First-principles data

With r²SCAN, we obtain for LuFeB4 in Cmmm a density ρ of 8.30 g/cc, an energy relative to the most stable decomposition products of -46 meV atom⁻¹, a cohesion energy of 6.24 eV/atom and an electronic DOS g(E_F) of 0.20 per eV per atom.
With PBE, we obtain for Ce3Al2Si4 in Amm2 a density ρ of 5.17 g/cc, an energy relative to the most stable decomposition products of 0 meV atom⁻¹, a cohesion energy of 4.85 eV/atom and an electronic DOS g(E_F) of 1.76 per eV per atom.
With PBE, we obtain for Cu2WO4 in I41/amd a density ρ of 5.49 g/cc, an energy relative to the most stable decomposition products of 66 meV atom⁻¹ and a cohesion energy of 5.33 eV/atom.
Calculations on (CO2)(Br2) in P21/c with r2SCAN+rVV10 yield a density ρ of 3.04 g/cc and a cohesion energy of 4.05 eV/atom.
Calculations on K2TiNiH6 in P-3m1 with r2SCAN+rVV10 yield a density ρ of 2.24 g/cc and a cohesion energy of 2.79 eV/atom.
Calculations on Na2MnTeO6 in P21/c with PBE yield a density ρ of 4.99 g/cc, an energy relative to the most stable decomposition products of 99 meV atom⁻¹ and a cohesion energy of 4.11 eV/atom.
Calculations on Sr3Cu2S2F4 in R-3m with r²SCAN yield a density ρ of 4.63 g/cc, an energy relative to the most stable decomposition products of 49 meV atom⁻¹ and a cohesion energy of 4.83 eV/atom.
With PBE, we obtain for Ba2Pt2Ge in C2/c (no spin) a density ρ of 9.35 g/cc, a cohesion energy of 4.47 eV/atom and an electronic DOS g(E_F) of 0.53 per eV per atom.
Calculations on beta-LuAlB4 with r²SCAN yield a density ρ of 6.94 g/cc, an energy relative to the most stable decomposition products of -39 meV atom⁻¹, a cohesion energy of 5.96 eV/atom and an electronic DOS g(E_F) of 0.10 per eV per atom.
Calculations on ScFe6B6 in Cmmm with r²SCAN yield a density ρ of 6.12 g/cc, an energy relative to the most stable decomposition products of 130 meV atom⁻¹, a cohesion energy of 5.62 eV/atom and an electronic DOS g(E_F) of 0.34 per eV per atom.
With r²SCAN, we obtain for Zr6Ir7Ga16 in Fm-3m a density ρ of 10.64 g/cc, an energy relative to the most stable decomposition products of 54 meV atom⁻¹, a cohesion energy of 5.14 eV/atom and an electronic DOS g(E_F) of 0.49 per eV per atom.
Calculations on double perovskite Sr2NiReO6 with r²SCAN yield a density ρ of 7.08 g/cc, an energy relative to the most stable decomposition products of 8 meV atom⁻¹, a cohesion energy of 5.61 eV/atom and an electronic DOS g(E_F) of 0.22 per eV per atom.
Calculations on Fe3Zn in P4/mmm with r²SCAN yield a density ρ of 8.00 g/cc, a cohesion energy of 3.85 eV/atom and an electronic DOS g(E_F) of 0.511 per eV per atom.
With r2SCAN+rVV10, we obtain for SrEu(CO3)2 in P3m1 a density ρ of 4.73 g/cc, an energy relative to the most stable decomposition products of 36 meV atom⁻¹ and a cohesion energy of 6.13 eV/atom.
Calculations on MgIrSb in F-43m with PBE yield a density ρ of 9.11 g/cc, an energy relative to the most stable decomposition products of -13 meV atom⁻¹, a cohesion energy of 4.21 eV/atom and an electronic DOS g(E_F) of 0.62 per eV per atom.
With r2SCAN+rVV10, we obtain for Rb2CrF6 in P-3m1 a density ρ of 4.12 g/cc and a cohesion energy of 4.27 eV/atom.
With r²SCAN, we obtain for (H3O)ZnAsO4 in P1 a density ρ of 3.38 g/cc and a cohesion energy of 3.81 eV/atom. When (H3O)ZnAsO4 (koritnigite, P-1) is measured, the density is 3.54 g/cm³ (measured specific gravity).
With r2SCAN+rVV10, we obtain for TlScS2 in P63/mmc a density ρ of 5.71 g/cc, an energy relative to the most stable decomposition products of -30 meV atom⁻¹ and a cohesion energy of 4.79 eV/atom.
Calculations on Li2OsF6 in P42/mnm with r²SCAN yield a density ρ of 5.39 g/cc, an energy relative to the most stable decomposition products of 29 meV atom⁻¹ and a cohesion energy of 4.34 eV/atom.
Calculations on RbBrF2 in I4/mcm with r2SCAN+rVV10 yield a density ρ of 3.89 g/cc, an energy relative to the most stable decomposition products of 50 meV atom⁻¹ and a cohesion energy of 2.86 eV/atom.
Calculations on SrV8O20 in P2 with r2SCAN+U yield a density ρ of 3.41 g/cc and an energy relative to the most stable decomposition products of 19 meV atom⁻¹.
Calculations on Cu3V2O8 in P-1 with r²SCAN yield a density ρ of 5.09 g/cc, an energy relative to the most stable decomposition products of 26 meV atom⁻¹ and a cohesion energy of 5.05 eV/atom. Experiment gives it a density of 4.5 g/cm³ (mcbirneyite, calculated from X-ray cell).
With r²SCAN, we obtain for MnFe3 in P4/mmm a density ρ of 7.60 g/cc, a cohesion energy of 4.23 eV/atom and an electronic DOS g(E_F) of 0.642 per eV per atom.
Calculations on Ni3Al4 in P4/mmm with r²SCAN yield a density ρ of 5.15 g/cc, an energy relative to the most stable decomposition products of 73 meV atom⁻¹, a cohesion energy of 4.63 eV/atom and an electronic DOS g(E_F) of 0.41 per eV per atom.